| crystal | space group | method | result |
|---|---|---|---|
| AgLiS2Zn | P2/m, #10 | r²SCAN+rVV10 | crystal density 4.67 g cm⁻³; energy above the lowest-energy combination of other phases 97 meV per atom; atomisation energy per atom 3.30 eV atom⁻¹ |
| Au2CsTl | Fm-3m, #225 | r2SCAN | crystal density 9.67 g cm⁻³; energy above the lowest-energy combination of other phases 262 meV per atom; atomisation energy per atom 2.41 eV atom⁻¹; Fermi-level density of states 0.01 per eV per atom |